Simulation summary

## In5 Mg4 Zn1 (space group P4/mmm, no. 123)
r2SCAN results
states at the Fermi level per eV per atom of its element (Zn 3d): 0.009
states at the Fermi level per eV per atom of its element (In 5s): 0.096
states at the Fermi level per eV per atom of its element (In 5p): 0.39

## Ga2 O6 Te1 Zn1 (space group C2/c, no. 15)
r2SCAN shifted to the HSE06 gap results
onset of direct absorption at 1 per μm: 4.20 eV
calculated onset above band gap: 0.04 eV
onset of direct absorption at 10 per μm: 4.63 eV
direct absorption at 589 nm: 0.00 per μm
efficiency of an ideal solar cell 0.5 μm thick by direct absorption: 0.0 %

## rock-salt niobium carbide
r2SCAN results
interband ε2 (0.5 eV): 19
interband ε2 (0.75 eV): 27
interband ε2 (1 eV): 9.7
interband ε2 (1.25 eV): 7.3
interband ε2 (1.5 eV): 8.2
interband ε2 (2 eV): 9.1

## Ag2 F6 Ga1 Tl1 (space group R3̄, no. 148)
r2SCAN results
electron effective mass: 0.81 electron masses

## Ca2 Hf1 O4 (space group Pbam, no. 55)
r2SCAN results
static dielectric constant: 17.2

## Mo1 O6 Te1 (space group P2₁, no. 4), (001) face
HSE06, as a correction to r2SCAN+rVV10 results
surface ionisation energy by HSE06: 10.14 eV
surface electron affinity by HSE06 at the most stable face: 6.37 eV

## Sc1 Zn3 (space group P6₃/mmc, no. 194)
r2SCAN results
states at the Fermi level: 0.41 per eV per atom

## Cd2 P2 Sr1 (space group P3̄m1, no. 164)
HSE06 with spin–orbit coupling results
undoped carriers of each sign (900 K): 2.7e+15 per cm³

## C16H16Np (space group P21/c)
r2SCAN+rVV10 results
band centre from the valence band top (filled shells, H 1s): -5.85 eV

## amorphous O₅₅.₅₆Na₂₂.₂₂Si₂₂.₂₂, Ce at the Si position
HSE06 results
remark: this method failed its lab check; a learned potential made the glass; HSE06 spreads holes too much in silica
standard deviation over sites of the transition level above valence band (0/-1): 0.65 eV

## Tl2Ag2HgF6 (space group C2/m)
r2SCAN results
electron effective mass: 0.93 electron masses

## K3Er(SO4)3 (space group Pc)
HSE06 results
remark: 4f levels left out
calculated band gap: 7.27 eV

## Ga2 O7 Si2 (space group P2₁/c, no. 14), Mg at the Ga position
r2SCAN with HSE06 band edges results
zero phonon line (electron capture at charge 0): 4.27 eV
relaxation energy (electron capture at charge 0): 1.56 eV
mean phonon energy (electron capture at charge 0): 73 meV
lower bound on the Huang Rhys factor (electron capture at charge 0): 21.4
classical barrier to nonradiative capture (electron capture at charge 0): 1.18 eV
emission peak if radiative (electron capture at charge 0): 2.71 eV

## Rb2AcSbTe4 (space group P2/m)
r2SCAN+rVV10 shifted to the HSE06 gap results
refractive index at 589 nm (nearly perpendicular to the ab plane): 3.16
refractive index at 589 nm (at 5° from a): 3.75
refractive index at 589 nm (along b): 4.18

## Br5 K1 Li1 Pu1 (space group C2/c, no. 15)
r2SCAN+rVV10 results
volume: 33.8 Å³ per atom

## Cs1 Mo1 O8 P2 (space group P2₁/c, no. 14)
r2SCAN+U results
mean field temperature: 7.2 K
Curie Weiss temperature: -5.8 K
magnon bandwidth: 4.1 meV
fastest magnon speed: 2.6 km/s
slowest magnon speed: 0.26 km/s